DFT results

When monoclinic Cu3Ca2Si2 [C2/m] is calculated with r2SCAN meta-GGA, the permittivity at 633 nm (ε1) is -3.7 and the permittivity at 633 nm (ε2) is 14.
We ran r2SCAN+rVV10 with HSE06 band edges on Te(I) in FeOCl-type titanium nitride iodide (chemical potentials set by the host's decomposition products) (remark: further charges may be stable) and found that its formation energy with Fermi level in mid gap is 1.55 eV.